KMoOsO6 in #162 was studied in CHGNet 0.3.0 (machine-learned potential), where its cell volume equals 285.5 Å³, its number of formula units Z equals 2 and its volume per atom equals 15.86 Å³.

VSi4C5 in #82 was studied in DFT-PBEsol, where its cell volume equals 212.8 Å³, its number of formula units Z equals 2 and its volume per atom equals 10.64 Å³.

MgSnO3 in Cmcm was studied in DFT-PBEsol, where its cell volume equals 217.2 Å³, its number of formula units Z equals 4 and its volume per atom equals 10.86 Å³.

Within r²SCAN+rVV10, CdGePSb in I212121 is found to have a cell volume (Z = 4) of 421.6 Å³.

Ba2ZrSnO6 in Fm-3m was studied in rSCAN, where its cell volume equals 577.3 Å³ and its number of atoms in the cell equals 40.

Pr2TiO5 in #62 was studied in DFT-r2SCAN, where its cell volume (Z = 4) equals 486.1 Å³ and its volume per atom equals 15.19 Å³.

Within DFT-r2SCAN, Ta4AlC3 in P63/mmc is found to have a cell volume (16 atoms) of 204.5 Å³.

TaMo2Si2C5 in P3m1 was studied in DFT-PBEsol, where its cell volume equals 119.5 Å³, its number of atoms in the cell equals 10 and its volume per atom equals 11.95 Å³.

In4GaSb5 in R3m was studied in PET-OMAD-S (machine-learned potential), where its cell volume (hexagonal axes) equals 1002 Å³, its number of atoms in the cell equals 30 and its volume per atom equals 33.41 Å³.

Within DFT-PBEsol, Cs4KCuO2S in #123 is found to have a cell volume of 292.1 Å³ and a number of formula units Z of 1.

Al2PAs in #160 was studied in DFT-r2SCAN, where its cell volume (hexagonal axes) equals 260.4 Å³ and its number of formula units Z equals 3.

Within DFT-HSE06, Sc4CuAg3O8 in R-3m is found to have a cell volume (hexagonal axes, Z = 3) of 656.5 Å³.

Within DFT-HSE06, Pb3SnS3Se in R3m is found to have a cell volume (hexagonal axes) of 642.0 Å³ and a number of formula units Z of 3.

Within DFT-r2SCAN, Cu2HgSnSe2Te2 in #42 is found to have a cell volume of 879.2 Å³, a number of formula units Z of 4 and a volume per atom of 27.47 Å³.

face-centered cubic iridium was studied in CHGNet 0.3.0 (machine-learned potential), where its cell volume (4 atoms) equals 58.25 Å³.

Within SevenNet-l3i5 (machine-learned potential), PtNi4Al5 in P4/m is found to have a cell volume of 126.2 Å³, a number of formula units Z of 1 and a volume per atom of 12.62 Å³.

MgSnHg2S4 in #8 was studied in DFT-PBEsol, where its cell volume (16 atoms) equals 369.4 Å³.

Within r²SCAN+U, manganese tetrafluoroborate in #62 is found to have a cell volume (Z = 4) of 504.7 Å³.

Fe4Pd3Pt2 in #44 was studied in MACE-MPA-0 (machine-learned potential), where its cell volume equals 256.5 Å³, its number of formula units Z equals 2 and its volume per atom equals 14.25 Å³.

K6NaCaSc(CN2)6 in #10 was studied in DFT-r2SCAN, where its cell volume equals 414.4 Å³ and its number of atoms in the cell equals 27.

Nb3VP4 in #156 was studied in DFT-PBEsol, where its cell volume equals 121.4 Å³ and its number of formula units Z equals 1.

Within DFT-r2SCAN, LaCoSi3 in #107 is found to have a cell volume of 167.4 Å³ and a number of atoms in the cell of 10.

SiGe in R-3m was studied in SevenNet-l3i5 (machine-learned potential), where its cell volume (hexagonal axes) equals 262.8 Å³, its number of formula units Z equals 6 and its volume per atom equals 21.90 Å³.

NaSbTe3O12·H2O in #1 was studied in DFT-r2SCAN, where its cell volume (20 atoms) equals 257.8 Å³.